Simulation summary

In4Se3(010) covered by hexagonal NbN(10-10) by r2SCAN+rVV10 (remark: this method failed a lab check: work of separation) => work of separation 0.31 J/m²
HfMo2(100) covered by YSe(100) by r2SCAN+rVV10 => work of separation 2.18 J/m², shortest distance across 2.53 Å, contact potential -1.18 eV
AgInTe2(001) covered by BaAgP(10-10) by r2SCAN+rVV10 => work of separation 1.02 J/m², shortest distance across 2.51 Å, interface dipole -1.54 eV
R-3c AlF3(01-12) on Fm-3m ZrO2(110) by r2SCAN+rVV10 => work of separation 0.546 J/m², shortest distance across 2.23 Å, interface dipole -0.572 eV
PtSb(10-10) covered by TiAl(001) by r2SCAN+rVV10 => work of separation 3.31 J/m², shortest distance across 2.63 Å, contact potential 0.0387 eV
Rh(111)/TiO2-ended SrTiO3(001) stack by r2SCAN+rVV10 (remark: this method failed a lab check: a work of adhesion's change between two substrates) => work of separation 1.74 J/m², work of adhesion (at most twice the metal's surface energy) 1.74 J/m², contact angle 110 degrees
YPd3(100) covered by HoTe(100) by r2SCAN+rVV10 => work of separation 2.52 J/m², shortest distance across 2.50 Å, contact potential -1.44 eV
P21/c Co2Al9(101) on Fm-3m Rb2Te(111) by r2SCAN+rVV10 (remark: this method failed a lab check: work of separation) => work of separation 0.64 J/m²
Na(110) on C-ended W2C(110) (ζ-Fe2N structure) by r2SCAN+rVV10 => work of separation 1.51 J/m², work of adhesion (at most twice the metal's surface energy) 0.53 J/m², contact angle 0 degrees, spacing 1.75 Å
Cs2GeF6(110) covered by GeS(001) by r2SCAN+rVV10 => work of separation 0.14 J/m², shortest distance across 2.79 Å, interface dipole 0.25 eV
HfN(100) covered by VN(100) by r2SCAN+rVV10 => work of separation 2.00 J/m², shortest distance across 2.32 Å, contact potential 1.60 eV
Y6WO12(11-20) covered by CsH(100) by r2SCAN+rVV10 => work of separation 0.899 J/m², shortest distance across 2.26 Å, interface dipole -0.462 eV
NbO(100) covered by Pd(100) by r2SCAN+rVV10 => work of separation 4.72 J/m², shortest distance across 2.43 Å, contact potential 1.74 eV
Ba(110)/W-ended W2B(001) stack by r2SCAN+rVV10 => work of separation 1.97 J/m², work of adhesion (at most twice the metal's surface energy) 0.80 J/m², contact angle 0 degrees, spacing 2.91 Å
ZnGa2S4(100) covered by KF(100) by r2SCAN+rVV10 => work of separation 0.159 J/m², shortest distance across 3.29 Å, interface dipole -0.119 eV
BP(110) covered by MoB(001) by r2SCAN+rVV10 (remark: this method failed a lab check: work of separation) => work of separation 2.67 J/m²
CdF2(111) covered by TiIr3(100), coincidence cell 3 by r2SCAN+rVV10 (remark: this method failed a lab check: work of separation) => work of separation 1.63 J/m²
GaAs(111)A covered by Nd2O3(0001), coincidence cell 2 by r2SCAN+rVV10 => work of separation 1.53 J/m², shortest distance across 1.97 Å, interface dipole -1.30 eV
Cu2O(110) covered by AlInAs2(100) [zincblende (110)] by r2SCAN+rVV10 => work of separation 1.66 J/m², shortest distance across 1.75 Å, interface dipole 0.652 eV
Nb4O5(100) covered by Ir(110) by r2SCAN+rVV10 => work of separation 4.92 J/m², shortest distance across 2.39 Å, contact potential 0.75 eV
NiSi(111) covered by TiN(100) by r2SCAN+rVV10 => work of separation 2.31 J/m², shortest distance across 1.93 Å, contact potential -1.71 eV
hexagonal YSi2(10-11) covered by PtSi(101) by r2SCAN+rVV10 => work of separation 2.15 J/m², shortest distance across 2.36 Å, contact potential 1.00 eV
monoclinic Ga2O3(100) covered by hexagonal NbN(10-10) by r2SCAN+rVV10 (remark: this method failed a lab check: work of separation) => work of separation 2.27 J/m²
cubic CdS(110) covered by AlInN2(100) [wurtzite (11-20)] by r2SCAN+rVV10 => work of separation 1.16 J/m², shortest distance across 2.21 Å, interface dipole -0.34 eV